LDA predicts that HfTi3Bi2P2 in P3m1 (remark: without LO-TO splitting) has a highest phonon wavenumber at q = 0 (without LO–TO splitting) of 423 cm-1. r2SCAN shifted to the HSE06 gap predicts that Li2AgCl3 in Fdd2, No. 43 has a refractive index extrapolated to infinite wavelength of 1.68, an optical dielectric constant of 2.81, a n(589 nm) of 1.70, a double refraction at long wavelengths of 0.006, a birefringence value (Δn) at λ = 589 nm of 0.007 and an Abbe coefficient of 42. r2SCAN + SOC gives n-type carriers in ruarsite (RuAsS) in P2_1/c, No. 14 (remark: The undoped crystal's own electrons and holes change the coefficient by 10 μV/K or more up to 10¹⁹ per cm³ at 900 K, and the second set's often at heavier doping and lower temperature too. Those values hang on the gap, and on giving electrons and holes the same relaxation time. r2SCAN usually makes a gap too narrow. HSE06 gives these bands a gap of 1.51 eV) a thermoelectric power (TEP) at 600 K with doping of 1e+18 per cubic centimetre of -693 uV/K, a thermoelectric power (TEP) at 600 K with doping of 1e+19 per cubic centimetre of -496 uV/K, a thermoelectric power (TEP) at 600 K with doping of 1e+20 per cubic centimetre of -304 uV/K and a thermoelectric power (TEP) at 600 K with doping of 1e+21 per cubic centimetre of -152 uV/K. HSEsol predicts that Pt2PdNi4 in R3m, No. 160 (ferromagnetic) has a density of states N(E) averaged over approximately EF ± 0.4 eV of 0.306 states/eV per atom, a spin polarisation of the electronic states near the Fermi level of -18.01 % and a largest atomic spin magnetic moment of 1.246 μB. r²SCAN gives BaMg5Ag2 in Immm, No. 71 a volume-normalized absorption cross section of a small nanosphere in water (400–700 nm) of 23 μm²/μm³ and a volume-normalized absorption cross section of a small nanosphere in water (700–1350 nm) of 3.6 μm²/μm³. r²SCAN predicts that PdPtBe4 in Pmn2_1, No. 31 has a crystal density of 9.06 g cm⁻³, a ΔE vs. competing phases of 37 meV atom⁻¹, a cohesive energy (E_coh) of 4.69 eV per atom and an electronic density of states at the Fermi level N(EF) of 0.23 per eV per atom. r²SCAN predicts that Pd6Cu5Se in Immm, No. 71 has an Im ε_inter at ħω = 0.5 eV of 83, an Im ε_inter at ħω = 0.75 eV of 63, an Im ε_inter at ħω = 1 eV of 52, an Im ε_inter at ħω = 1.25 eV of 38, an Im ε_inter at ħω = 1.5 eV of 31 and an Im ε_inter at ħω = 2 eV of 19. Experiment gives Ca4Al2(CO3)(OH)12·5H2O (P1) a density of 2.17 g/cm³ (monocarboaluminate). r2SCAN+rVV10 gives monocarbonate AFm (Ca4Al2(CO3)(OH)12·5H2O) a formation energy relative to the convex hull of 0.0 meV atom⁻¹, a cohesive energy (E_coh) of 4.47 eV per atom and a crystal density of 2.28 g cm⁻³. r²SCAN predicts that Ca4ScMg5 in P4/mmm, No. 123 has a bulk modulus K of 30 GPa. r²SCAN gives TiNbPt2 in P4/mmm, No. 123 a Pt–Pt nearest-neighbor distance of 2.79 Å and a shortest Ti–Nb distance of 2.79 Å. r2SCAN+SOC gives the (1 0 1) surface of HfSb2 (hafnium diantimonide) in I4/mcm, No. 140 (6.8 Å slab) a density of states N(E) averaged over approximately EF ± 0.2 eV of 0.528 states/eV per atom. PET-OMat-S (machine-learned potential) predicts that Mg2AgAl in P6_3/mmc, No. 194 has a volume per atom of 20 Å3/atom.